1. Y6In3O [#36]: r2SCAN meta-GGA electrons per atom (filled shells, O 2p) 4.8, band centre from the Fermi level (filled shells, O 2p) -5.85 eV
2. CaSn2 [#164]: PET-OMat-S (machine-learned potential) volume 30.9 Å³ per atom
3. TaIrZn [P-62m]: r2SCAN meta-GGA calculated band gap with spin-orbit coupling 0.00 eV
4. P3121 Se(10-10) on I-42d CuInS2(110), fit 3: r2SCAN+rVV10 with HSE06 band edges valence offset (film less substrate) -0.00474 eV, conduction offset (film less substrate) 0.382 eV
5. Ga3AlAsBi3 [#25]: DFT (PBEsol) (remark: without LO-TO splitting) top optical phonon 309 cm⁻¹
6. Cd4TeSe3 [Pmm2], interstitial Te, in the growth that favours it most: r2SCAN+rVV10 with HSE06 band edges (remark: further charges may be stable) formation energy with Fermi level at valence band top (charge +3) 1.67 eV, formation energy with Fermi level at valence band top (charge +2) 1.09 eV, formation energy with Fermi level at valence band top (charge +1) 1.68 eV, formation energy with Fermi level at valence band top (charge 0) 2.09 eV
7. Fe2CuAlC [#123]: HSE06 hybrid DFT (remark: doubtful) volume 11.6 Å³ per atom
8. CoCrF6 [P-1]: r2SCAN+U volume 11.6 Å³ per atom
9. TiIBr [#31]: r2SCAN+U+rVV10 electrons per atom (filled shells, Ti 3d) 2.7, band centre from the valence band top (filled shells, Ti 3d) -1.10 eV, electrons per atom (filled shells, I 5p) 5.4, band centre from the valence band top (filled shells, I 5p) -2.93 eV, electrons per atom (filled shells, Br 4p) 5.5, band centre from the valence band top (filled shells, Br 4p) -3.81 eV
10. Cd2HgSe3 [#9]: MACE-MPA-0 (machine-learned potential) volume 30.6 Å³ per atom
11. C13H10F2N2O3 [#2]: r2SCAN+rVV10 mean Bader basin volume (C) 9.1 Å³, mean Bader basin volume (H) 5.0 Å³, mean Bader basin volume (O) 18.1 Å³, mean Bader basin volume (N) 15.2 Å³, mean Bader basin volume (F) 16.2 Å³
12. B-tantalum pentoxide, biaxially strained by +2% in the (100) plane: G0W0+BSE binding energy of the lowest direct exciton 0.453 eV, energy of the lowest bright exciton 4.739 eV, refractive index at 589 nm with excitons 2.320 [observed: unstrained Ta2O5 (phase not stated): refractive index 2.24 (single crystal, at 514.5 nm)]
13. Cs2ZnO2 [#72]: r2SCAN+rVV10 (remark: no self-trapped carrier was found) electron self-trapping energy 0.00 eV
14. AgZnInSe3 [#8], Sn_{In} defect: r2SCAN+rVV10 with HSE06 band edges transition level above valence band (+1/0) 0.94 eV, transition level below conduction band (+1/0) 0.01 eV
15. hafnium disulfide (HfS2) [#166], electron carriers: r2SCAN+SOC (remark: The undoped crystal's own electrons and holes change the coefficient by 10 μV/K or more up to 10¹⁸ per cm³ at 900 K, and the second set's often at heavier doping and lower temperature too. Those values hang on the gap, and on giving electrons and holes the same relaxation time. r2SCAN usually makes a gap too narrow. HSE06 gives these bands a gap of 1.75 eV) highest power factor over relaxation time (300 K) 16 ×10¹⁰ W/(m K² s), highest power factor over relaxation time (600 K) 43 ×10¹⁰ W/(m K² s), highest power factor over relaxation time (900 K) 78 ×10¹⁰ W/(m K² s)
16. GaTi3O6 [#193]: r2SCAN+U density 3.53 g/cm³, energy above competing phases 232 meV/atom